Calculated properties

Na3SrEu2Sb2As (Amm2) was studied in r²SCAN+rVV10, where its mean Bader charge on sodium atoms equals 0.77 e, its mean Bader charge on strontium atoms equals 1.37 e, its mean Bader charge on europium atoms equals 1.26 e, its mean Bader charge on antimony atoms equals -2.04 e and its mean Bader charge on arsenic atoms equals -2.12 e. Within r²SCAN+rVV10, the Ag(110) [Fm$\bar{3}$m]/Lu$_{2}$O$_{3}$(110) [Ia$\bar{3}$] interface (remark: this method failed a lab check: work of separation) is found to have a work of separation of 1.04 J/m^2. Within HSE06, AuSe$_{2}$Br$_{6}$ (P$\bar{1}$, no. 2) is found to have a calculated minimum direct band gap of 1.02 eV and a calculated SOC-corrected band gap of 0.83 eV. A two-dimensional (2D) nanosheet of ordered As$_{2}$S$_{1.5}$Te$_{1.5}$ was studied in PBEsol (remark: doubtful), where its hole effective mass (harmonic mean over directions) equals 0.271 mₑ. The (10-10) surface of Hf6ZrTi2 (P6/mmm) (12.6 Å film) was studied in PBEsol, where its work function equals 3.46 eV. ordered CuIn$_{0.5}$Ga$_{0.5}$Se$_{2}$ (I$\bar{4}$, no. 82) was studied in r²SCAN, where its elastic constant C$_{11}$ equals 87.2 GPa, its elastic constant C$_{12}$ equals 53.6 GPa, its elastic constant C$_{13}$ equals 54.4 GPa, its elastic constant C$_{33}$ equals 88.1 GPa, its elastic constant C$_{44}$ equals 37.8 GPa and its elastic constant C$_{66}$ equals 37.7 GPa. Zr$_{5}$Ga$_{3}$O (zirconium gallium oxide) (P6$_{3}$/mcm, no. 193) was studied in r²SCAN, where its plasma energy ħω_p along a equals 2.1 eV and its Drude plasma energy ħω_p in the c direction equals 2.9 eV. Cr5GeB2 (I4/mcm) was studied in r²SCAN, where its V$_{zz}$ at the Ge nucleus equals 3.74 ×10²¹ V/m², its electric field gradient asymmetry η at the germanium nucleus equals 0.00, its absolute value of the nuclear quadrupole coupling constant of germanium equals 17.7 MHz, its highest Ge NQR frequency equals 2.96 MHz, its V$_{zz}$ at the B nucleus equals 0.50 ×10²¹ V/m² and its electric field gradient asymmetry η at the boron nucleus equals 0.48.